CuPt5 [C2/m]; r²SCAN; elastic constant (C46) 7.8 GPa
In2Se5 [Cc], conduction electrons; HSE06+SOC; Seebeck coefficient at 600 K (doping 1e+18 per cm³) -450 μV/K; Seebeck coefficient at 600 K (doping 1e+19 per cm³) -259 μV/K; Seebeck coefficient at 600 K (doping 1e+20 per cm³) -108 μV/K; Seebeck coefficient at 600 K (doping 1e+21 per cm³) -61 μV/K
K2N9Na [C2/m]; PBEsol; energy of formation -0.2 eV per atom
B4CeGa3O12 [R32]; r2SCAN+U; electron mass (in the ab plane) 46 m_e